Computed values

Compound	Symmetry	Theory	Result
rhombohedral dibismuth triselenide	R-3m	PBE+D3	unit cell volume (hexagonal axes, Z = 3) 424.3 Å³
SiGe5N8	Pm	PET-OMAD-S+D3(BJ) (machine-learned potential)	unit cell volume 166.3 Å³; number of formula units Z 1
PtNi2Si4	R-3m	DFT (PBEsol)	unit cell volume (hexagonal axes) 283.5 Å³; number of formula units Z 3
wulfenite (PbMoO4)	I41/a	vdW-DF2	unit cell volume 391.0 Å³; number of atoms in the cell 24; volume per atom 16.29 Å³
LaHfSbO6	P312	r2SCANh	unit cell volume (Z = 1) 129.1 Å³; volume per atom 14.34 Å³
Sb	P4/mmm	DFT (PBEsol)	unit cell volume 28.74 Å³; number of atoms in the cell 1
ScInN	P4/nmm	r2SCAN meta-GGA	unit cell volume (Z = 2) 101.3 Å³; volume per atom 16.89 Å³
ilmenite CdTiO3	R-3	PET-OMAD-S (machine-learned potential)	unit cell volume (hexagonal axes) 351.8 Å³; number of formula units Z 6; volume per atom 11.73 Å³
Lu4PdPt3Si4	C2	PET-MAD-S 1.6 (machine-learned potential)	unit cell volume (Z = 2) 454.6 Å³; volume per atom 18.94 Å³
CsIn2FeF10	Pmma	PBE+U	unit cell volume 438.8 Å³; number of formula units Z 2; volume per atom 15.67 Å³
K2Mn(SeO3)2	R-3m	r2SCAN+U	unit cell volume (hexagonal axes, 33 atoms) 509.8 Å³
SnGeO4	P21/c	DFT (PBE)	unit cell volume 133.5 Å³; number of atoms in the cell 12